First-principles data

| compound | space group | functional | result |
|---|---|---|---|
| YZnNiGe2 | F222, no. 22 | DFT (PBEsol) | cell volume (Z = 4) 327.9 Å³ |
| Fe20Be20AlSi19 | P4, no. 75 | DFT (r2SCAN) | cell volume V (60 atoms) 574.8 Å³ |
| Ti3C2As | P63/mmc | hybrid DFT (HSE06) | volume of the conventional unit cell 143.7 Å³; number of atoms in the cell 12; volume per atom 11.97 Å³ |
| Rh3PbBiS2 | R-3m, no. 166 | DFT (PBEsol) | cell volume V (hexagonal axes) 389.3 Å³; number of atoms in the cell 21 |
| AgNbMoAl | P4mm | LAK | volume of the unit cell 71.25 Å³; number of atoms in the cell 4; volume per atom 17.81 Å³ |
| KInS | Pnma, no. 62 | hybrid DFT (HSE06) | unit-cell volume (Z = 4) 330.7 Å³ |
| SrLaGaO4 | I4mm, no. 107 | DFT (r2SCAN) | cell volume V 186.3 Å³; number of atoms in the cell 14 |
| YZn4In | Cmmm, no. 65 | DFT (PBEsol) | unit cell volume (Z = 2) 214.5 Å³; volume per atom 17.88 Å³ |